Calculated properties

We ran SevenNet-l3i5+D3(BJ) (machine-learned potential) on Ba3SrO8 (space group Immm) and found that its volume of the conventional unit cell is 389.1 Å³, its number of formula units Z is 2 and its volume per atom is 16.21 Å³.